Computed values

We ran r2SCAN on ordered Pd$_{4}$Ga$_{3}$Sn$_{0.5}$Ge$_{0.5}$ (R3) and found that its electronic density of states near the Fermi level (within about 0.4 eV) is 0.204 states/eV per atom.
We ran r²SCAN with spin–orbit coupling on electrons as charge carriers in Sr$_{3}$Al$_{2}$Ge$_{4}$ (C2/m) (remark: The undoped crystal's own electrons and holes change the coefficient by 10 μV/K or more up to 10¹⁹ per cm³ at 300 K, up to 10²⁰ at 600 K and up to 10²⁰ at 900 K, and the second set's often at heavier doping and lower temperature too. Those values, of which some even have their sign reversed, hang on the overlap, and on giving electrons and holes the same relaxation time. r2SCAN can close a real gap. HSE06 gives these bands no gap) and found that its S at carrier concentration 1e+18 cm⁻³ and T = 300 K is 1 μV/K, its S at carrier concentration 1e+19 cm⁻³ and T = 300 K is -18 μV/K, its S at carrier concentration 1e+20 cm⁻³ and T = 300 K is -56 μV/K and its S at carrier concentration 1e+21 cm⁻³ and T = 300 K is -49 μV/K.
We ran r2SCAN on Ba8RhP3Br4 (R-3m) and found that its r2SCAN gap without SOC is 1.71 eV.
We ran r²SCAN with spin–orbit coupling on CaAu$_{2}$O$_{4}$ (I4$_{1}$/a) and found that its undoped thermopower S at 900 K with relaxation time inversely proportional to the DOS is -650 μV/K.
When GdIrSi$_{3}$ (I4mm) is calculated with r2SCAN, the density of states at the Fermi level is 0.27 per eV per atom.
When MnIr$_{2}$Zn (Fm-3m) is calculated with r²SCAN with spin–orbit coupling, the Ir orbital magnetic moment (spin quantization axis along [1 1 −1]) is -0.035 Bohr magnetons and the Mn orbital magnetic moment (spin quantization axis along [1 −1 0]) is 0.084 Bohr magnetons.
When ZrPdSi (P-62m) is calculated with LDA, the electronic density of states near the Fermi level (within about 0.2 eV) is 0.416 states/eV per atom and the relative total energy (Pnma phase taken as zero) is 48.22 meV per atom.
When the Zn$_{3}$BeTe$_{4}$ (100) surface (P-43m) is calculated with the study of adsorption in HSE06 (starting from r²SCAN's structures), the DFT-HSE06 adsorption energy of atomic oxygen is 0.87 eV, the DFT-HSE06 adsorption energy of atomic sulfur is 0.56 eV and the ΔΔE_ads(O − S) from HSE06 hybrid DFT is 0.32 eV.
When stannite Cu2HgSnSe4 (I-42m) (+2% biaxial strain in the (001) plane) is calculated with AM05, the E(ε) − E(0) is 3.156 meV per atom and the average in-plane normal stress (+ tensile, − compressive) is 0.985 GPa.
When electrons as charge carriers in TlCuPS$_{3}$ (P2$_{1}$/c) is calculated with r²SCAN with spin–orbit coupling, the peak relaxation-time-normalized power factor at 300 K with S at least 100 μV K⁻¹ in absolute value is 3.3 ×10¹⁰ W/(m K² s).
We ran strained cells' stresses (r²SCAN+rVV10) on NbI$_{2}$Br$_{2}$ (Immm) and found that its longitudinal modulus M passed to AMSET is 33 GPa.
We ran r2SCAN on AgTeO4 (Cccm) and found that its avg. Bader vol. (Ag) is 18.2 Å³, its avg. Bader vol. (Te) is 9.0 Å³ and its avg. Bader vol. (O) is 15.0 Å³.
We ran r2SCAN on Zr6C3O2N (C2/m) and found that its imaginary dielectric function ε$_{2}$ (interband only) at 0.5 eV is 88, its imaginary dielectric function ε$_{2}$ (interband only) at 0.75 eV is 58, its imaginary dielectric function ε$_{2}$ (interband only) at 1 eV is 21, its imaginary dielectric function ε$_{2}$ (interband only) at 1.25 eV is 13, its imaginary dielectric function ε$_{2}$ (interband only) at 1.5 eV is 13 and its imaginary dielectric function ε$_{2}$ (interband only) at 2 eV is 7.1.
We ran r2SCAN on Y$_{4}$FeAu (C2/c) and found that its DOS at the Fermi level (SOC included) is 0.75 per eV per atom.
When La$_{2}$Pd$_{6}$As (C2/m) is calculated with r2SCAN, the avg. Bader charge (La) is 1.58 e, the avg. Bader charge (Pd) is -0.47 e and the avg. Bader charge (As) is -0.30 e.
When Zn4PF5 (P21) is calculated with r²SCAN+rVV10, the formation energy from the elements is -2.0 eV atom⁻¹.
We ran r²SCAN+rVV10 on Sr5P4 (Cmce) and found that its phonon cutoff frequency is 376 cm⁻¹, its phonon band center is 156 cm⁻¹, its Debye temperature from the mean phonon frequency is 300 K, its width of the largest phonon bandgap is 94 cm⁻¹, its zero-point vibrational energy is 29.0 meV per atom and its specific heat capacity at constant volume c$_{V}$ (T = 298 K) is 0.378 J g⁻¹ K⁻¹.
We ran r²SCAN+rVV10 on FrAgAu2S2 (C2/m) and found that its per-atom electron population of the occupied Ag(4d) states is 9.8, its mean energy of the filled silver 4d states measured from the valence band edge is -3.92 eV, its per-atom electron population of the occupied Au(5d) states is 9.6, its mean energy of the filled gold 5d states measured from the valence band edge is -3.66 eV, its per-atom electron population of the occupied S(3p) states is 4.8 and its mean energy of the filled sulfur 3p states measured from the valence band edge is -3.35 eV.
We ran r2SCAN on LiThNSe (R-3m) and found that its m$_{h}$ (∥ ab) is 0.71 m_0.
When Nb$_{2}$MnSi$_{3}$ (P6$_{3}$/mmc) is calculated with r2SCAN, the real permittivity ε′ at 633 nm is 10 and the ε″(633 nm) is 25.
When TlNpNbO$_{6}$ (P-31c) is calculated with r²SCAN+U, the cell volume per atom is 18 Å3/atom.
We ran r2SCAN on Mg2Pt2Zn3 (C2/m) and found that its nearest-neighbour spacing d(Zn–Zn) is 2.62 angstrom, its minimum platinum–zinc bond distance d$_{min}$ is 2.65 angstrom and its nearest-neighbour spacing d(Mg–Mg) is 2.71 angstrom.
We ran r²SCAN+U on TlCe(CO3)2 (C2/c) and found that its zz component of the Tl electric-field-gradient tensor in its principal axis system is -4.46 ×10²¹ V/m², its asymmetry parameter η of the Tl EFG tensor is 0.65, its zz component of the C electric-field-gradient tensor in its principal axis system is 2.89 ×10²¹ V/m² and its asymmetry parameter η of the C EFG tensor is 0.20.
We ran r²SCAN+rVV10 on Cs3TlBi2 (Ibam) and found that its cell volume per atom is 49 Å3/atom.
When Ba$_{2}$Ru$_{3}$B$_{5}$ (C2) is calculated with r2SCAN, the compression modulus is 144 GPa.
When Y3BiO6 (Cmc21) is calculated with r²SCAN shifted to the HSE06 gap with spin–orbit coupling, the RI at 589 nm (along a) is 2.26, the refractive index n$_{b}$ at 589 nm is 2.35 and the refractive index for 589 nm light polarised parallel to the c-axis is 2.37.
When ZrTeHI (R3m) is calculated with LDA, the compression modulus is 40 GPa.
When NdPd2O4 (I4_1/a, tetragonal) is calculated with r2SCAN, the imaginary dielectric function ε$_{2}$ (interband only) at 0.5 eV is 9.7, the imaginary dielectric function ε$_{2}$ (interband only) at 0.75 eV is 4.1, the imaginary dielectric function ε$_{2}$ (interband only) at 1 eV is 3.2, the imaginary dielectric function ε$_{2}$ (interband only) at 1.25 eV is 3.3, the imaginary dielectric function ε$_{2}$ (interband only) at 1.5 eV is 2.0 and the imaginary dielectric function ε$_{2}$ (interband only) at 2 eV is 0.71.
We ran PET-OMAD-S (machine-learned potential) on Cd7S5Se2 (R3m) and found that its elastic stiffness constant C$_{44}$ is 13.72 GPa, its Poisson's ratio from the Hill-averaged bulk and shear moduli is 0.372, its aggregate compressional wave velocity V$_{P}$ is 3.937 km/s, its transverse wave speed c$_{T}$ in a polycrystalline solid is 1.776 km/s and its Debye temperature derived from elastic moduli is 202.2 K.
We ran r2SCAN on Zr$_{2}$Bi (I4/mmm) and found that its formation energy from the elements is -0.4 eV atom⁻¹.
When Pd8Zn (I4/mmm) is calculated with r2SCAN, the per-atom electron population of the occupied Pd(4d) states is 9.3, the DOS-weighted average of E − E$_{F}$ over occupied Pd 4d states is -2.54 eV, the per-atom electron population of the occupied Zn(3d) states is 10 and the DOS-weighted average of E − E$_{F}$ over occupied Zn 3d states is -6.89 eV.
When Ag2MnF6 (P42/mnm) is calculated with r²SCAN+U, the zz component of the Ag electric-field-gradient tensor in its principal axis system is -1.11 ×10²¹ V/m², the asymmetry parameter η of the Ag EFG tensor is 0.28, the zz component of the Mn electric-field-gradient tensor in its principal axis system is -0.72 ×10²¹ V/m², the asymmetry parameter η of the Mn EFG tensor is 0.85, the magnitude of C$_{Q}$(Mn) is 5.73 MHz and the highest nuclear quadrupole resonance frequency of manganese is 1.55 MHz.